Calculations on PbC2O4·2H2O (Pnma, orthorhombic) with r²SCAN+rVV10 shifted to the HSE06 gap yield a refractive index along the a axis at 589 nm of 1.78, a RI at 589 nm (along b) of 1.76 and a refractive index along the c axis at 589 nm of 1.79.
Calculations on TlAuH2F8 (P-1, triclinic) with r²SCAN+rVV10 shifted to the HSE06 gap yield a refractive index at 589 nm in a direction 56° from the b axis of 1.63, a principal refractive index at 589 nm (axis inclined 35° to c) of 1.74 and a refractive index n at 33° from [100] (λ = 589 nm) of 1.90.
With r²SCAN shifted to the HSE06 gap, we obtain for ordered InGa0.5Al0.5S3 (C2/c, monoclinic) a principal refractive index at 589 nm (axis inclined 21° to c) of 2.52, a refractive index n at 52° from [100] (λ = 589 nm) of 2.56 and a RI at 589 nm (along b) of 2.57.
With r²SCAN+U shifted to the HSE06 gap, we obtain for crednerite CuMnO2 a refractive index n at 37° from [100] (λ = 589 nm) of 2.46, a principal refractive index at 589 nm (axis inclined 26° to c) of 2.94 and a refractive index at 589 nm in a direction 11° from the b axis of 3.22.
With r²SCAN shifted to the HSE06 gap, we obtain for BaSc2S4 (Cmcm, orthorhombic) a refractive index along the a axis at 589 nm of 2.75, a RI at 589 nm (along b) of 2.68 and a refractive index along the c axis at 589 nm of 2.78.
With r²SCAN+rVV10 shifted to the HSE06 gap, we obtain for sodium hydroxide (P2_1/m, monoclinic) a refractive index along the a axis at 589 nm of 1.49, a RI at 589 nm (along b) of 1.51 and a RI (λ = 589 nm, ⊥ ab plane) of 1.53. As measured, NaOH (orthorhombic, Cmcm) has a refractive index of 1.47 (at 589 nm, middle principal value).
Calculations on NaTlSiO4 (Pnma, orthorhombic) with r²SCAN shifted to the HSE06 gap yield a refractive index along the a axis at 589 nm of 1.93, a RI at 589 nm (along b) of 1.94 and a refractive index along the c axis at 589 nm of 1.85.
With r²SCAN shifted to the HSE06 gap, we obtain for Ca2C3 (Fdd2, orthorhombic) a refractive index along the a axis at 589 nm of 4.50, a RI at 589 nm (along b) of 2.49 and a refractive index along the c axis at 589 nm of 2.35.